| Formula | Symmetry | System | Theory | E − E_ref (LDA, ref: lower-energy structure in the trial report) [meV/atom] |
|---|---|---|---|---|
| AgReO₄ | P3₁21 | compare: structure | LDA against the same structure | 69 |
| Ti₂WAl | Fm3̄m | compare: structure | LDA against the same structure | 37 |